DFT results

formula  symmetry  method  remark  result
monoclinic MoNb$_5$N$_3$  Cm  r²SCAN  -  magnetic moment per formula unit 0.00 μB
KIrS2  P-3m1  r²SCAN  -  net moment per formula unit 0.00 μB
trigonal Cu$_3$ZrAs$_2$  P$\bar{3}$m1  r²SCAN  -  magnetic moment 0.00 μB per formula unit
CaRuO4  I41/amd  SCAN  -  magnetic moment per formula unit 0.00 μB
monoclinic V$_3$F$_8$  C2/m  r2SCANh  -  magnetic moment per formula unit 7.00 μB
Li4Al3Te6I  R3  r²SCAN  -  M$_{tot}$ per f.u. 0.00 μB
cubic WMnK$_2$O$_6$  Fm$\bar{3}$m  r²SCAN  -  total spin moment 0.00 μB/formula unit
MnNi6CuH2  #225  r²SCAN  -  net moment 6.25 μB/formula unit
cubic YbTe  F$\bar{4}$3m  r2SCAN+rVV10  -  magnetic moment 0.00 μB per formula unit
BaRuF6  R-3  r²SCAN  the magnetic order is undecided  net magnetic moment 2.0 μB/formula unit
monoclinic Fe$_2$SrSiO$_5$  Cc  r2SCAN+U  the magnetic order is undecided  total magnetic moment 0.00 μB/formula unit
monoclinic TiFeLaCaO$_6$  Pc  r2SCAN+U  -  net moment per formula unit 0.00 μB
tetragonal CuPd$_{11}$Ac$_4$  I4/mmm  r²SCAN  -  magnetic moment per formula unit 0.00 μB
covellite CuS  P63/mmc  PBE  -  total magnetic moment 0.00 μB/formula unit
Mn$_2$B$_2$Al MAB phase  -  r²SCAN  other calculations of this phase find no net moment  total spin moment 0.90 μB per formula unit
cubic AlNaCs$_2$H$_6$  Fm$\bar{3}$m  r2SCAN+rVV10  -  net moment 0.00 μB/formula unit
HfMo6S8  P1  r²SCAN  -  magnetic moment 0.00 μB per formula unit
rhombohedral PdNiAg$_3$NaO$_6$  R3c  r²SCAN  -  net magnetic moment 0.00 μB per formula unit
orthorhombic AcTe$_3$  Cmcm  r2SCAN+rVV10  -  magnetic moment 0.00 μB per formula unit
monoclinic TaTiCa$_2$O$_6$  P2$_1$/c  r²SCAN  -  magnetic moment per formula unit 0.00 μB
tetragonal Ni$_3$PdPt$_3$Fe$_7$  P4mm  rev-vdW-DF2  another spin order may be lower  total spin moment 22.11 μB per formula unit
ZrCoIr2  P4/mmm  r²SCAN  -  magnetic moment 0.00 μB per formula unit
cubic Fe$_2$Ta$_3$Ge  Fd$\bar{3}$m  PBE  another spin order may be lower  total magnetic moment 1.0 μB per formula unit
triclinic Yb$_4$As$_4$O$_{11}$  P1  r²SCAN  -  total spin moment 0.00 μB per formula unit